DFT results

Crystal, Symmetry, Theory, Result
Ca2BrF2, No. 99, optB86b-vdW, volume of the conventional unit cell 204.0 Å³; number of atoms in the cell 10
LaGeN2F, No. 63, hybrid DFT (HSE06), volume of the conventional unit cell (20 atoms) 316.1 Å³; volume per atom 15.80 Å³
C6H11Cl3O2, No. 14, DFT-LDA, volume of the conventional unit cell (Z = 4) 799.2 Å³
In4AsP3, I-42m, r2SCANh, volume of the conventional unit cell 419.2 Å³; number of atoms in the cell 16
Cu4Zn2HfTiSe8, No. 5, PET-MAD-S 1.6 (machine-learned potential), volume of the conventional unit cell 717.5 Å³; number of formula units Z 2
HgZnSe2, No. 33, r2SCAN+rVV10, volume of the conventional unit cell (16 atoms) 407.0 Å³
In3B3N4As2, No. 38, r2SCAN+rVV10, volume of the conventional unit cell (24 atoms) 395.9 Å³; volume per atom 16.50 Å³
Cd2HgZnSeS3, No. 25, DFT (PBEsol), volume of the conventional unit cell (8 atoms) 193.4 Å³
Co6ZnGa, No. 225, DFT (r2SCAN), volume of the conventional unit cell 368.3 Å³; number of atoms in the cell 32; volume per atom 11.51 Å³
SrScCu10, P6/mmm, SevenNet-0 (machine-learned potential), volume of the conventional unit cell 179.9 Å³; number of atoms in the cell 12
K2UO4, I4/mmm, DFT (r2SCAN), volume of the conventional unit cell 248.7 Å³; number of atoms in the cell 14; volume per atom 17.76 Å³
MoW3Te8, No. 44, rev-vdW-DF2, volume of the conventional unit cell 610.5 Å³; number of atoms in the cell 24
BaPd2H, No. 227, DFT (r2SCAN), volume of the conventional unit cell (32 atoms) 577.6 Å³
PtSbTe, No. 198, DFT (r2SCAN), volume of the conventional unit cell (12 atoms) 287.9 Å³
C15H13NiS4, No. 2, r2SCAN+rVV10, volume of the conventional unit cell 707.5 Å³; number of atoms in the cell 66; volume per atom 10.72 Å³
Sn2SSe, Cm, PET-MAD-S 1.6 (machine-learned potential), volume of the conventional unit cell (8 atoms) 214.4 Å³
Ge4SSeTe2, No. 6, optB88-vdW, volume of the conventional unit cell 217.4 Å³; number of atoms in the cell 8
AlB3P2As2, No. 35, DFT (PBEsol), volume of the conventional unit cell 235.1 Å³; number of formula units Z 2
CsCu, Pm-3m, PET-MAD-S 1.6 (machine-learned potential), volume of the conventional unit cell 79.54 Å³; number of formula units Z 1
LiAgF2, No. 31, DFT-LDA, volume of the conventional unit cell 93.70 Å³; number of atoms in the cell 8
CsGaGe2O6, C2221, DFT (r2SCAN), volume of the conventional unit cell 715.2 Å³; number of formula units Z 4
ruthenium(VIII) oxide, No. 15, r2SCAN+rVV10, volume of the conventional unit cell (Z = 4) 287.4 Å³
KLu2TaO6, No. 12, DFT (r2SCAN), volume of the conventional unit cell (40 atoms) 537.6 Å³
CsIrS2, No. 194, DFT-LDA, volume of the conventional unit cell 167.6 Å³; number of formula units Z 2